With HSE06, we obtain for AlAs3Sr3 (Cmce) a calculated lowest direct bandgap of 1.58 eV and a calculated Eg (with SOC) of 1.53 eV.
With MACE-MPA-0 (machine-learned potential), we obtain for ordered AlP0.4As0.6 (I-4m2) a B0 of 89 GPa.
With HSE06, we obtain for Co3Ni (111) (Pm-3m) (6.0 Å film) (remark: doubtful: the cells may be in different spin or electronic states, so their differences needn't come from the stated change) a density of states within about 0.2 eV of the Fermi energy of 0.209 states/eV per atom, an electron spin polarization in an energy window around EF of -38.40 % and a maximum site-projected spin moment of 2.070 μ_B.
With HSE06, we obtain for Li7AsO2 (Fd-3m) a calculated lowest direct bandgap of 3.33 eV and a calculated Eg (with SOC) of 3.12 eV.
Calculations on B6Ta2V (P6/mmm) with r2SCAN yield an abs(CQ) for V of 1.51 MHz and a highest-frequency V NQR line of 0.321 MHz.
With r²SCAN+rVV10, we obtain for B4N4Tl (P2/m) a polarization-dependent reflectance difference (1550 nm) of 91 points.
Calculations on Hg3Y (P63/mmc) with r2SCAN yield a ΔHf of -0.42 eV per atom.
Calculations on MnS4Sc2 (100) (Fd-3m) (half a plane of Mn termination above Sc2S4, from the bulk band edges) with r2SCAN yield a surface electron affinity (EA) of 4.25 eV.
Calculations on n-type conduction in O9Sc2Sr3Te (P-3m1) with HSE06 + spin-orbit coupling yield a (S²σ/τ)_max at room temperature subject to abs(S) ≥ 100 μV/K of 3.4 ×10¹⁰ W/(m K² s).
Calculations on C2LiNa5Ni2O14P2 (Pm) with r²SCAN+U yield a number of 3d electrons per nickel atom in filled states of 8.2, a band center ε_3d − E_VBM of occupied Ni states of -2.33 eV, a number of 2p electrons per carbon atom in filled states of 1.4, a band center ε_2p − E_VBM of occupied C states of -6.11 eV, a number of 3p electrons per phosphorus atom in filled states of 1.1 and a band center ε_3p − E_VBM of occupied P states of -5.14 eV.
With r2SCAN, we obtain for ordered K1.5Na0.5F3 (C2/c) an E above hull of 59 meV/atom, a cohesive energy of the solid of 3.24 eV per atom and a crystal density of 2.27 g/cc.
Calculations on N (P63/mmc) (+2% biaxial strain in the (0001) plane) with LDA yield an electron effective mass of 1.56 m0.
Calculations on C18H20CuN4O6 (P-1) with r²SCAN + spin-orbit coupling yield an orbital moment per Cu atom for M ∥ [1 −0.30 −0.88] of 0.022 μ_B and an orbital moment per Cu atom for M ∥ [0.83 1 −0.05] of 0.022 μ_B.
Calculations on the (101) surface of TlCdBr3 (Pnma) (ending in Br over Tl, from the bulk band edges) with HSE06 yield a surface ionisation energy of 6.88 eV.
Calculations on CrGeNO (P4/nmm) with r²SCAN+rVV10 yield an EFG Vzz (N) of -0.66 ×10²¹ V/m², an EFG asymmetry parameter η at the N site of 0.00, an abs(CQ) for N of 0.326 MHz and a highest-frequency N NQR line of 0.244 MHz.
Calculations on Ag4TeO5 (C2/c) with r2SCAN yield a single-crystal elastic constant C46 of -2.2 GPa.
With BEEF-vdW, we obtain for LaLuSSe (Cm) a volume per atom of 24.2 Å3/atom.
Calculations on chalcopyrite As2SnZn with vdW-DF2 yield a ΔHf of -0.20 eV per atom. In the lab, it shows a formation enthalpy of -58.6 kJ/mol.
With r²SCAN+rVV10, we obtain for 1L-WS2 on a Pt(110) electrode an unrelaxed work of separation W_sep of 1.650 J/m2, a vertical distance between the monolayer and the surface of 2.192 Å, a WF of the contact of 5.409 eV and a vacuum level change (sheet-covered minus bare surface) of -0.625 eV.
Calculations on AgMg5Rh (P4/mmm) with r2SCAN yield an EFG Vzz (Rh) of -0.06 ×10²¹ V/m², an EFG asymmetry parameter η at the Rh site of 0.00, an EFG Vzz (Ag) of 8.26 ×10²¹ V/m² and an EFG asymmetry parameter η at the Ag site of 0.00.
Calculations on CInY2 (R-3m) with r2SCAN yield a volume per atom of 22.9 Å3/atom.
With r2SCAN, we obtain for NaPt2Se3 (R-3m) a frequency of the lowest Γ-point optical mode (negative values denote imaginary frequencies) of 61.91 1/cm.
Calculations on In substituting for Ti in O9Pb3Ti2Zr (Pmm2) with a hydrogen-like model (on r²SCAN's band mass) (remark: a hydrogen-like estimate) yield an energy of the defect's acceptor level (E_VBM = 0) of 0.00 eV and a depth of the defect's deepest level from the nearer band edge of 0.00 eV.
With PET-OMat-S (machine-learned potential), we obtain for AlAs3Ga3N (Pmm2) a ΔHf of -0.29 eV per atom.
With DD-RSH-CAM, we obtain for Gd substituting for Zr in ferroelectric orthorhombic O2Zr (remark: 4f levels left out) a (+1/−1) thermodynamic transition level above the valence band edge of 1.50 eV and a (+1/−1) thermodynamic transition level below the conduction band edge of 4.95 eV.
Calculations on C2/m NbSb2(001) on Fm-3m ThO2(111) with r²SCAN+rVV10 with HSE06 band edges (remark: this method failed a lab check: a barrier's change between two metals on one substrate) yield a barrier height ΦBn of 1.85 eV and a barrier height ΦBp of 4.18 eV.
Calculations on glassy tungsten-boron (64 at.% W and 36 at.% B) with r2SCAN (remark: a learned potential made the glass; this method failed its lab check) yield a κe + κL at 600 K of 9.62 W/m·K.
Calculations on Cd32SnTe31 (P-43m) with r²SCAN+rVV10 yield a ΔHf of -0.47 eV per atom.
Calculations on orthorhombic Nb3B4(001) on top of trigonal IrGe4(10-11) with r²SCAN+rVV10 yield an ideal work of separation (W_sep) of 3.45 J/m2, a shortest nearest-neighbour distance across the interface of 2.53 Å and a junction contact potential of -0.306 eV.
Calculations on La2MgRh4Ga3 (P-4m2) with r2SCAN yield a number of 4s electrons per gallium atom in filled states of 1.2, an occupied Ga 4s band centre relative to EF of -6.86 eV, a number of 4p electrons per gallium atom in filled states of 2.1 and an occupied Ga 4p band centre relative to EF of -2.81 eV.
With mBEEF, we obtain for STi (P63/mmc) a density of states within about 0.2 eV of the Fermi energy of 0.611 states/eV per atom and a mean magnitude of the group velocity on the Fermi surface of 2.753 10⁵ m/s.
With HSE06, we obtain for Ag2CuLa4Mg (C2/m) a calculated energy gap of 0.00 eV.